formula; space group; method; result
RuLaSi; P4/nmm, no. 129; DFT-r2SCAN; "volume of the unit cell 129.5 Å³; number of formula units Z 2; volume per atom 21.58 Å³"
CaAuAl; P-62m; DFT-PBEsol; "volume of the unit cell 187.4 Å³; number of formula units Z 3"
ordered Si0.5Sn0.5; Cm, no. 8; PET-OMat-S (machine-learned potential); volume of the unit cell (12 atoms) 330.3 Å³
Ga2Al4As3Bi3; P3m1; DFT-PBEsol; volume of the unit cell (Z = 1) 326.4 Å³
Sn2BiScSr2O9; Cmmm, no. 65; DFT-PBEsol; volume of the unit cell (Z = 2) 401.3 Å³
PbGeO4; Cmmm, no. 65; DFT (LDA); "volume of the unit cell 136.3 Å³; number of formula units Z 2; volume per atom 11.36 Å³"
AlGa2HgY; F222, no. 22; r2SCAN+D3(BJ)-ATM; "volume of the unit cell (20 atoms) 393.8 Å³; volume per atom 19.69 Å³"
CdMgO2; I-42d, no. 122; DFT-PBEsol; "volume of the unit cell 220.9 Å³; number of formula units Z 4"
Ni2Mo; Fd-3m, no. 227; vdW-DF; "volume of the unit cell (Z = 8) 305.1 Å³; volume per atom 12.71 Å³"
Mo; Im-3m; r2SCAN+rVV10; "volume of the unit cell 31.18 Å³; number of atoms in the cell 2"
hcp metallic silver; -; DFT (LDA); "volume of the unit cell 32.04 Å³; number of atoms in the cell 2; volume per atom 16.02 Å³"
ZnCdSb2; Pca21, no. 29; DFT-r2SCAN; "volume of the unit cell 428.5 Å³; number of formula units Z 4"
titanium monosilicide; Cmmm, no. 65; MACE-MPA-0 (machine-learned potential); volume of the unit cell (4 atoms) 57.73 Å³
Rb2ZnSiTe4; I-42m; PET-OMAD-S (machine-learned potential); "volume of the unit cell 519.0 Å³; number of formula units Z 2"
filled skutterudite Ru4BaP12; -; DFT-r2SCAN; volume of the unit cell (34 atoms) 536.5 Å³
GaSmS3; Pnma, no. 62; DFT-r2SCAN; volume of the unit cell (20 atoms) 429.4 Å³
Al2Te5; Cmc21, no. 36; PET-OMat-S+D3(BJ) (machine-learned potential); "volume of the unit cell 879.7 Å³; number of formula units Z 4"
IrNi3; Pmm2, no. 25; SevenNet-0 (machine-learned potential); "volume of the unit cell 47.58 Å³; number of formula units Z 1; volume per atom 11.90 Å³"
Ni3Mg2O8; P63mc, no. 186; DFT-PBEsol; volume of the unit cell (Z = 2) 252.9 Å³
CsCuB2F8; R-3, no. 148; DFT-r2SCAN; volume of the unit cell (hexagonal axes, 36 atoms) 532.8 Å³
TiZr3Se8; P-43m, no. 215; r2SCAN-L; "volume of the unit cell 282.3 Å³; number of formula units Z 1"
Zn2Cd2STe3; R3m, no. 160; DFT-r2SCAN; volume of the unit cell (hexagonal axes, 24 atoms) 706.6 Å³
hexagonal gadolinium(III) oxide; P-3m1, no. 164; SevenNet-l3i5 (machine-learned potential); "volume of the unit cell (Z = 1) 72.52 Å³; volume per atom 14.50 Å³"
TlSb2O6; P42/mnm, no. 136; DFT-r2SCAN; "volume of the unit cell (18 atoms) 236.7 Å³; volume per atom 13.15 Å³"
TiAlSe3; Pm, no. 6; r2SCAN+rVV10; volume of the unit cell (10 atoms) 227.6 Å³
MgSc2Fe; P4/mmm; SevenNet-0 (machine-learned potential); volume of the unit cell (Z = 1) 78.78 Å³
V2AgLaO6; P4/mmm, no. 123; DFT-PBE; "volume of the unit cell (10 atoms) 114.0 Å³; volume per atom 11.40 Å³"
lanthanum carbide; Fmmm, no. 69; DFT-r2SCAN; "volume of the unit cell 205.6 Å³; number of formula units Z 4"
AcO; Fm-3m, no. 225; DFT-r2SCAN; "volume of the unit cell (8 atoms) 154.3 Å³; volume per atom 19.29 Å³"
Zn2NiAu; Fm-3m, no. 225; DFT-PBEsol; volume of the unit cell (Z = 4) 215.8 Å³
Tm2(CN2)3; C2/m; DFT-r2SCAN; volume of the unit cell (Z = 2) 267.3 Å³
sodium tellurate(IV); Pma2, no. 28; PET-OMAD-S (machine-learned potential); volume of the unit cell (12 atoms) 187.5 Å³